DFT results

Crystal & Symmetry & Functional & Remark & Result \\
\hline
wurtzite MgTe & P63mc & MACE-MPA-0+D3(BJ) (machine-learned potential) & - & unit-cell volume (4 atoms) 132.2 Å³; volume per atom 33.04 Å³ \\
C₈H₁₀ & #61 & HSE06+D3 & doubtful: two programs disagree under rVV10 & unit-cell volume 674.5 Å³; number of formula units Z 4 \\
BeCu₂SnTe₄ & #121 & DFT (r2SCAN) & - & unit-cell volume 432.3 Å³; number of atoms in the cell 16; volume per atom 27.02 Å³ \\
SrCdSn & Pnma & DFT (r2SCAN) & - & unit-cell volume (Z = 4) 350.0 Å³; volume per atom 29.17 Å³ \\
Mo₅Y & #123 & TPSS & - & unit-cell volume (Z = 1) 103.9 Å³ \\
Mg₄NaSn₂ & #136 & DFT (r2SCAN) & - & unit-cell volume (Z = 2) 362.5 Å³; volume per atom 25.89 Å³ \\
Rb2HfBr6 & Fm-3m & mBEEF & - & unit-cell volume (Z = 4) 1286 Å³ \\
Rb3Lu2ScPo6 & C2/m & DFT (PBEsol) & doubtful: it relaxed to a cell whose proportions differ from the given one's by over 8% & unit-cell volume (Z = 2) 882.8 Å³ \\
Ag₂HgZn₂ & #107 & r2SCAN+rVV10 & - & unit-cell volume (Z = 2) 165.1 Å³ \\
AgCu₇ & #225 & DFT (PBEsol) & - & unit-cell volume 386.0 Å³; number of atoms in the cell 32; volume per atom 12.06 Å³ \\
Al₂GeO₇Si & #8 & MACE-MPA-0+D3(BJ) (machine-learned potential) & - & unit-cell volume 233.0 Å³; number of formula units Z 2 \\
Cu3As & P63/mmc & r2SCAN+rVV10 & - & unit-cell volume (Z = 2) 101.3 Å³ \\
SZn & #156 & DFT (PBEsol) & - & unit-cell volume (Z = 10) 384.4 Å³ \\
CeNi₂Zn & #166 & DFT (r2SCAN) & - & unit-cell volume (hexagonal axes, 36 atoms) 552.2 Å³ \\
Al₄Ni & #87 & MACE-MPA-0 (machine-learned potential) & - & unit-cell volume 144.8 Å³; number of atoms in the cell 10; volume per atom 14.48 Å³ \\
ε-Ag₃Sn & - & DFT (r2SCAN) & - & unit-cell volume (8 atoms) 150.8 Å³; volume per atom 18.85 Å³ \\
Nb₃Se₂Ti & #12 & DFT (r2SCAN) & - & unit-cell volume (24 atoms) 445.0 Å³ \\
wurtzite AlP & - & vdW-DF2 & - & unit-cell volume 88.62 Å³; number of formula units Z 2 \\
Cu₅La₂Ni₅ & #47 & DFT (r2SCAN) & - & unit-cell volume (Z = 1) 174.5 Å³; volume per atom 14.54 Å³ \\
rock-salt CaO & Fm-3m & DFT (LDA) & - & unit-cell volume (Z = 4) 104.3 Å³; volume per atom 13.04 Å³ \\
Fe₂In₂Ir₂TiZr & #115 & DFT (r2SCAN) & - & unit-cell volume 124.2 Å³; number of atoms in the cell 8; volume per atom 15.53 Å³ \\
TaW₅ & #65 & MACE-MPA-0 (machine-learned potential) & - & unit-cell volume 196.7 Å³; number of atoms in the cell 12 \\
Cl₆CsHgTl & #149 & DFT (PBEsol) & - & unit-cell volume 309.3 Å³; number of formula units Z 1 \\
Ca₂ClP & #156 & PET-MAD-S 1.6 (machine-learned potential) & - & unit-cell volume 114.4 Å³; number of atoms in the cell 4; volume per atom 28.59 Å³ \\